First-principles data

compound	space group	theory	constant-volume heat capacity at 50 K [J/(mol K)]	constant-volume heat capacity at 100 K [J/(mol K)]	constant-volume heat capacity at 200 K [J/(mol K)]	constant-volume heat capacity at 298 K [J/(mol K)]	constant-volume heat capacity at 600 K [J/(mol K)]	constant-volume heat capacity at 1000 K [J/(mol K)]	experimental value
BaGa2GeS6	P1	DFT (r2SCAN)	70	133	199	223	242	247	-
Sr4TeSe3	P2/c	r²SCAN+rVV10	91.2	159.2	188.0	194.4	198.4	199.2	-
dolomite calcium magnesium carbonate (CaMg(CO3)2)	R3̄	DFT (r2SCAN)	19	65	122	153	205	230	heat capacity 157.53 J/(mol K) (dolomite, single crystal, 298 K)
Cu₈O₇	I4̄m2	DFT (r2SCAN)	63	142	248	302	352	366	-
double perovskite Ca₂MnWO₆	-	r²SCAN+U	29	85	160	197	233	243	-
Ge₂O₃F₂	P1̄	DFT (r2SCAN)	9.8	41.3	95.9	126.0	158.9	168.7	-
molybdenum triboride (MoB3)	R3̄m	DFT (r2SCAN)	2.4	13.2	38.4	58.0	84.8	93.6	-
ordered Bi₂Te₁.₅Se₁.₅	R3m	r²SCAN+rVV10	72.0	106.0	119.5	122.5	124.0	124.5	-
KNaGdNbO₅	P4/nmm	DFT (r2SCAN)	38.7	90.9	151.2	180.9	210.6	219.6	-
MnGaAlO4	Cmcm	r²SCAN+U	15.4	48.3	98.0	126.7	158.9	168.7	-
Pb₂(BO₃)Br	P321	DFT (r2SCAN)	60.9	90.3	117.6	133.7	157.5	167.3	-
KLi₄NbO₅	P1̄	DFT (r2SCAN)	24	69	153	202	252	266	-
beta-iron selenide (FeSe)	P4/nmm	r²SCAN+rVV10	14.4	30.6	43.2	46.6	49.0	49.6	-
ordered BeSn₀.₅Si₀.₅As₂	I4̄	DFT (r2SCAN)	19.6	44.0	72.0	84.4	95.6	98.0	-
Ag2GaAlO4	I-4	DFT (r2SCAN)	48.0	82.4	128.8	154.4	184.8	193.6	-
Cd₂GeP₄	Pnma	DFT (r2SCAN)	46.9	90.3	137.9	155.4	169.4	172.9	-